Computed values

* BaPd2Si2 (space group No. 12): r²SCAN E above hull 25 meV atom⁻¹, cohesive energy of the solid 4.66 eV/atom, Fermi-level density of states 0.31 per eV per atom, unenhanced Sommerfeld coefficient γ 3.70 mJ/(mol K²), volumetric mass density 5.97 g cm⁻³
* Sr3GeO5 (space group No. 130): r²SCAN phonon entropy at 50 K 19.8 J/(mol K), phonon entropy at 100 K 68.4 J/(mol K), phonon entropy at 200 K 158.4 J/(mol K), phonon entropy at 298 K 226.8 J/(mol K), phonon entropy at 600 K 367.2 J/(mol K), phonon entropy at 1000 K 477.9 J/(mol K)
* ZrFeRh4Zn2 (space group No. 123): r²SCAN E above hull 0.0 meV atom⁻¹, cohesive energy of the solid 5.01 eV/atom, Fermi-level density of states 0.17 per eV per atom, unenhanced Sommerfeld coefficient γ 3.12 mJ/(mol K²), volumetric mass density 10.03 g cm⁻³
* NbMo2 (space group No. 139): r²SCAN E above hull 0.0 meV atom⁻¹, cohesive energy of the solid 6.01 eV/atom, Fermi-level density of states 0.45 per eV per atom, unenhanced Sommerfeld coefficient γ 3.15 mJ/(mol K²), volumetric mass density 9.63 g cm⁻³
* YPuI4 (space group No. 10): r²SCAN+rVV10 E above hull 51 meV atom⁻¹, cohesive energy of the solid 3.71 eV/atom, Fermi-level density of states 0.57 per eV per atom, unenhanced Sommerfeld coefficient γ 8.10 mJ/(mol K²), volumetric mass density 6.22 g cm⁻³, formation enthalpy with spin-orbit coupling -1.345 eV/atom
* Mo3VS3Se5 (space group No. 156): PBEsol+DMFT Sommerfeld coefficient γ 14.86 mJ/(mol K²)
* TiMoCu (space group No. 129): r²SCAN E above hull 0.0 meV atom⁻¹, cohesive energy of the solid 4.90 eV/atom, Fermi-level density of states 0.50 per eV per atom, unenhanced Sommerfeld coefficient γ 3.54 mJ/(mol K²), volumetric mass density 7.93 g cm⁻³
* SrZn3Al2 (space group No. 191): r²SCAN E above hull 105 meV atom⁻¹, cohesive energy of the solid 2.42 eV/atom, Fermi-level density of states 0.27 per eV per atom, unenhanced Sommerfeld coefficient γ 3.90 mJ/(mol K²), volumetric mass density 4.93 g cm⁻³
* V3Mo2Al (space group P4/mmm): r²SCAN E above hull 43 meV atom⁻¹, cohesive energy of the solid 5.00 eV/atom, Fermi-level density of states 0.65 per eV per atom, unenhanced Sommerfeld coefficient γ 9.24 mJ/(mol K²), volumetric mass density 7.11 g cm⁻³
* Mg3MoO6 (space group R3): r²SCAN phonon entropy at 50 K 4 J/(mol K), phonon entropy at 100 K 26 J/(mol K), phonon entropy at 200 K 93 J/(mol K), phonon entropy at 298 K 157 J/(mol K), phonon entropy at 600 K 304 J/(mol K), phonon entropy at 1000 K 424 J/(mol K)
* InSbS (space group No. 8): r²SCAN+rVV10 phonon entropy at 50 K 20.7 J/(mol K), phonon entropy at 100 K 48.3 J/(mol K), phonon entropy at 200 K 89.4 J/(mol K), phonon entropy at 298 K 117.0 J/(mol K), phonon entropy at 600 K 167.7 J/(mol K), phonon entropy at 1000 K 205.5 J/(mol K)
* Cd2MgSeTe2 (space group Imm2): PET-OMAD-S (machine-learned potential) min. optical phonon freq. at Γ (imag. as negative) 34.24 1/cm, mean linear thermal expansivity at 300 K 3.071 ×10⁻⁶ K⁻¹, heat-capacity-weighted average of the mode Grüneisen parameters at 300 K 0.303, C_p at 300 K 144.00 J/(mol K), entropy (298.15 K) 262.68 J/(mol K)